compound  theory  result
Pd$_{2}$Si(11$\bar{2}$1) (P$\bar{6}$2m) on a Sr$_{3}$V$_{2}$O$_{8}$(0001) (R$\bar{3}$m) substrate  r2SCAN+rVV10  minimum atom–atom distance between film and substrate 1.72 Å; interface dipole 3.53 eV
Pm-3m YPd3(100) on I4mm Pb2ZrTiO6(110) [perovskite (100)]  r2SCAN+rVV10  minimum atom–atom distance between film and substrate 2.36 Å; interface dipole 1.01 eV
TaN(10$\bar{1}$0) (P$\bar{6}$2m) on a Bi$_{2}$Te$_{3}$(0001) (R$\bar{3}$m) substrate  r2SCAN+rVV10  minimum atom–atom distance between film and substrate 2.71 Å
NiSi$_{2}$(110) (Fm$\bar{3}$m) on a ZnS(110) (F$\bar{4}$3m) substrate  r2SCAN+rVV10  minimum atom–atom distance between film and substrate 2.27 Å; interface dipole 0.108 eV
Fe$_{3}$Al(110) (Fm$\bar{3}$m) on a MgGeAs$_{2}$(110) (I$\bar{4}$2d) substrate  r2SCAN+rVV10  minimum atom–atom distance between film and substrate 2.34 Å; interface dipole 0.49 eV
Cmc21 Rb2S3(110) on Fd-3m Si(111)  r2SCAN+rVV10  minimum atom–atom distance between film and substrate 2.24 Å
AgGaS$_{2}$(101) (I$\bar{4}$2d) on a MgGeP$_{2}$(101) (I$\bar{4}$2d) substrate, lattice match 2  r2SCAN+rVV10  d$_{min}$ across the interface 2.10 Å
Pnma PtGe(001) on P63/m Si3N4(10-10)  r2SCAN+rVV10  minimum atom–atom distance between film and substrate 1.90 Å; interface dipole -1.01 eV
NbP(001) (I4$_{1}$md) on a WN(0001) (P$\bar{6}$m2) substrate  r2SCAN+rVV10  minimum atom–atom distance between film and substrate 2.66 Å
CuS(0001) (P6$_{3}$/mmc) on a ZrSe$_{2}$(0001) (P$\bar{3}$m1) substrate  r2SCAN+rVV10  minimum atom–atom distance between film and substrate 2.45 Å
Ta$_{2}$Ni(110) (I4/mcm) on a CaGa$_{4}$O$_{7}$(20$\bar{1}$) (C2/c) substrate  r2SCAN+rVV10  minimum atom–atom distance between film and substrate 1.94 Å; interface dipole 0.49 eV
P6422 TaSi2(0001) on Fm-3m RbH(100)  r2SCAN+rVV10  minimum atom–atom distance between film and substrate 1.88 Å; interface dipole 3.72 eV
Y$_{4}$C$_{5}$(010) (Pbam) on an Y$_{2}$Ge$_{2}$O$_{7}$(101) (P4$_{3}$2$_{1}$2) substrate  r2SCAN+rVV10  minimum atom–atom distance between film and substrate 2.07 Å; interface dipole -1.15 eV
HoTl(110) (Pm$\bar{3}$m) on a SiO$_{2}$(110) (I$\bar{4}$2d) substrate  r2SCAN+rVV10  minimum atom–atom distance between film and substrate 2.07 Å
LaZn(110) (Pm$\bar{3}$m) on a Zn$_{2}$SnO$_{4}$(001) (Imma) [spinel (100)] substrate  r2SCAN+rVV10  minimum atom–atom distance between film and substrate 2.27 Å; interface dipole -0.456 eV
NdHg(100) (Pm$\bar{3}$m) on a Ba$_{2}$ZnN$_{2}$(001) (I4/mmm) substrate  r2SCAN+rVV10  minimum atom–atom distance between film and substrate 2.26 Å
Cr$_{3}$Si(111) (Pm$\bar{3}$n) on an AlN(0001)A (P6$_{3}$mc) substrate  r2SCAN+rVV10  minimum atom–atom distance between film and substrate 1.90 Å; interface dipole 1.31 eV
P6/mmm TiB2(10-12) on Pbca PdSe2(001)  r2SCAN+rVV10  minimum atom–atom distance between film and substrate 1.99 Å; interface dipole -1.50 eV
NbAs(101) (I4$_{1}$md) on a BaZnO$_{2}$(10$\bar{1}$0) (P3$_{1}$21) substrate  r2SCAN+rVV10  minimum atom–atom distance between film and substrate 1.91 Å; interface dipole 2.40 eV
Ir(100) (Fm$\bar{3}$m) on an InGaAs$_{2}$(001) (P$\bar{4}$m2) [zincblende (100)] substrate  r2SCAN+rVV10  minimum atom–atom distance between film and substrate 2.45 Å; interface dipole 1.30 eV
P41212 Ti5Si4(100) on P-3m1 La2O2S(0001)  r2SCAN+rVV10  minimum atom–atom distance between film and substrate 1.83 Å; interface dipole 1.63 eV
Ti$_{2}$AlC(0001) (P6$_{3}$/mmc) on a SrN$_{2}$O$_{6}$(111) (Pa$\bar{3}$) substrate  r2SCAN+rVV10  minimum atom–atom distance between film and substrate 1.85 Å; interface dipole -0.72 eV
R-3m MoB2(10-14) on P-3m1 SrZn2As2(10-11)  r2SCAN+rVV10  minimum atom–atom distance between film and substrate 2.14 Å; interface dipole 1.24 eV
LaRu$_{2}$(110) (Fd$\bar{3}$m) on a Li$_{3}$N(10$\bar{1}$0) (P6/mmm) substrate  r2SCAN+rVV10  minimum atom–atom distance between film and substrate 1.97 Å; interface dipole 2.31 eV